DFT results

DFT (r2SCAN) run on tetragonal ScOs2Ga5 (space group I4/mmm) finished: cell volume (Z = 2) = 253.9 Å³
r2SCAN+U+rVV10 run on CsCoWCl6 (space group P-6m2) finished: cell volume (Z = 2) = 536.4 Å³
PET-MAD-S 1.6 (machine-learned potential) run on tetragonal SrPbP (space group P4/nmm) finished: unit cell volume = 181.4 Å³, number of formula units Z = 2
DFT (r2SCAN) run on tetragonal Ir3PtSi4 (space group P4/mmm) finished: cell volume V = 107.2 Å³, number of formula units Z = 1
DFT (r2SCAN) run on rhombohedral SrAgGa2 (space group R-3m) finished: conventional cell volume (hexagonal axes) = 287.8 Å³, number of formula units Z = 3, volume per atom = 23.98 Å³
DFT (PBEsol) run on rhombohedral Ge2HfTiO6 (space group R3m) finished: unit cell volume (hexagonal axes) = 389.0 Å³, number of formula units Z = 3
r2SCAN+U run on RbPuNbO6 (space group C2) finished: unit-cell volume (18 atoms) = 345.4 Å³, volume per atom = 19.19 Å³
optPBE-vdW run on SnHfSiGeO7 (space group P1) finished: unit cell volume (11 atoms) = 149.1 Å³, volume per atom = 13.55 Å³
DFT (r2SCAN) run on tetragonal Sc2IrZn (space group P4/mmm) finished: cell volume V = 69.20 Å³, number of atoms in the cell = 4
DFT (PBEsol) run on Hf3ScBi2 (space group P-4m2) finished: unit cell volume (6 atoms) = 138.7 Å³, volume per atom = 23.12 Å³
DFT (r2SCAN) run on tetragonal PdPt3Ni4Ge2Ti2 (space group I4mm) finished: volume of the unit cell (Z = 2) = 335.8 Å³, volume per atom = 13.99 Å³
DFT (PBE) run on tetragonal SnSi4C5 (space group I-4m2) finished: unit cell volume = 230.6 Å³, number of formula units Z = 2